Calculated properties

erbium magnesium selenide Er₂MgSe₄ in Fd3̄m, #227 by r²SCAN+rVV10 shifted to the HSE06 gap → α_direct at λ = 589 nm 0.00 per μm, ideal PCE at 0.5 μm absorber thickness (direct transitions only) 4.2 %
double perovskite Ba₂YOsO₆ by r²SCAN shifted to the HSE06 gap → α_direct at λ = 589 nm 0.00 per μm, ideal PCE at 0.5 μm absorber thickness (direct transitions only) 6.2 %